First-principles data

Calculations on orthorhombic V₂CrRu₃ (Cmmm) with DFT (r2SCAN) yield an intraband plasma frequency of 4.51 eV, a square root of the mean-square Fermi velocity of 3.55 ×10⁵ m/s, a resistivity–mean free path product (ρλ) of 9.97 ×10⁻¹⁶ Ω m², a smallest principal plasma frequency of 3.94 eV, a Drude plasma energy (maximum over directions) of 4.93 eV and a ρλ product along the best axis of 7.93 ×10⁻¹⁶ Ω m².
With DFT (r2SCAN), we obtain for tetragonal YNi₂Si₃ (I4/mmm) an intraband plasma frequency of 4.21 eV, a square root of the mean-square Fermi velocity of 4.66 ×10⁵ m/s, a resistivity–mean free path product (ρλ) of 13.6 ×10⁻¹⁶ Ω m², a smallest principal plasma frequency of 3.19 eV, a Drude plasma energy (maximum over directions) of 4.64 eV and a ρλ product along the best axis of 11.4 ×10⁻¹⁶ Ω m².
Calculations on triclinic YMo₆Se₄S₄ (P1) with DFT (r2SCAN) yield an intraband plasma frequency of 1.16 eV, a square root of the mean-square Fermi velocity of 1.38 ×10⁵ m/s, a resistivity–mean free path product (ρλ) of 53.7 ×10⁻¹⁶ Ω m², a smallest principal plasma frequency of 0.80 eV, a Drude plasma energy (maximum over directions) of 1.56 eV and a ρλ product along the best axis of 29.6 ×10⁻¹⁶ Ω m².
With DFT (r2SCAN), we obtain for tetragonal ScCoGa₅ (P4/mmm) an intraband plasma frequency of 4.74 eV, a square root of the mean-square Fermi velocity of 6.86 ×10⁵ m/s, a resistivity–mean free path product (ρλ) of 15.7 ×10⁻¹⁶ Ω m², a smallest principal plasma frequency of 3.69 eV, a Drude plasma energy (maximum over directions) of 5.19 eV and a ρλ product along the best axis of 13.4 ×10⁻¹⁶ Ω m².
Calculations on monoclinic LaRuSi₂ (P2₁/m) with DFT (r2SCAN) yield an intraband plasma frequency of 3.41 eV, a square root of the mean-square Fermi velocity of 4.37 ×10⁵ m/s, a resistivity–mean free path product (ρλ) of 21.4 ×10⁻¹⁶ Ω m², a smallest principal plasma frequency of 2.73 eV, a Drude plasma energy (maximum over directions) of 3.84 eV and a ρλ product along the best axis of 16.6 ×10⁻¹⁶ Ω m².
Calculations on hexagonal MnPtGa with DFT (r2SCAN) yield an intraband plasma frequency of 6.64 eV, a square root of the mean-square Fermi velocity of 9.22 ×10⁵ m/s, a resistivity–mean free path product (ρλ) of 10.7 ×10⁻¹⁶ Ω m², a smallest principal plasma frequency of 6.54 eV, a Drude plasma energy (maximum over directions) of 6.84 eV and a ρλ product along the best axis of 9.67 ×10⁻¹⁶ Ω m².
Calculations on monoclinic Sr₃GaAl₃ (C2/m) with DFT (r2SCAN) yield an intraband plasma frequency of 2.92 eV, a square root of the mean-square Fermi velocity of 4.80 ×10⁵ m/s, a resistivity–mean free path product (ρλ) of 30.0 ×10⁻¹⁶ Ω m², a smallest principal plasma frequency of 1.43 eV, a Drude plasma energy (maximum over directions) of 4.36 eV and a ρλ product along the best axis of 14.2 ×10⁻¹⁶ Ω m².
With DFT (r2SCAN), we obtain for Ho3Pd2Ga9 (Immm) an intraband plasma frequency of 2.80 eV, a square root of the mean-square Fermi velocity of 5.65 ×10⁵ m/s, a resistivity–mean free path product (ρλ) of 39.0 ×10⁻¹⁶ Ω m², a smallest principal plasma frequency of 2.55 eV, a Drude plasma energy (maximum over directions) of 3.11 eV and a ρλ product along the best axis of 32.4 ×10⁻¹⁶ Ω m².
With DFT (r2SCAN), we obtain for CrFe2Rh (Pmm2) an intraband plasma frequency of 4.07 eV, a square root of the mean-square Fermi velocity of 2.99 ×10⁵ m/s, a resistivity–mean free path product (ρλ) of 10.5 ×10⁻¹⁶ Ω m², a smallest principal plasma frequency of 3.33 eV, a Drude plasma energy (maximum over directions) of 4.64 eV and a ρλ product along the best axis of 8.85 ×10⁻¹⁶ Ω m².
With DFT (r2SCAN), we obtain for hexagonal Y₁₀RhAl₃ (P6₃/mmc) an intraband plasma frequency of 1.63 eV, a square root of the mean-square Fermi velocity of 1.71 ×10⁵ m/s, a resistivity–mean free path product (ρλ) of 35.7 ×10⁻¹⁶ Ω m², a smallest principal plasma frequency of 1.11 eV, a Drude plasma energy (maximum over directions) of 1.84 eV and a ρλ product along the best axis of 28.2 ×10⁻¹⁶ Ω m².
Calculations on trigonal Ni₇IrPt₄ (P3̄m1) with DFT (r2SCAN) yield an intraband plasma frequency of 5.46 eV, a square root of the mean-square Fermi velocity of 4.53 ×10⁵ m/s, a resistivity–mean free path product (ρλ) of 8.26 ×10⁻¹⁶ Ω m², a smallest principal plasma frequency of 2.09 eV, a Drude plasma energy (maximum over directions) of 6.53 eV and a ρλ product along the best axis of 5.84 ×10⁻¹⁶ Ω m².
With DFT (r2SCAN), we obtain for rhombohedral Mg₄Pd₃ (R3̄) an intraband plasma frequency of 5.97 eV, a square root of the mean-square Fermi velocity of 8.42 ×10⁵ m/s, a resistivity–mean free path product (ρλ) of 12.1 ×10⁻¹⁶ Ω m², a smallest principal plasma frequency of 5.91 eV, a Drude plasma energy (maximum over directions) of 6.11 eV and a ρλ product along the best axis of 11.7 ×10⁻¹⁶ Ω m².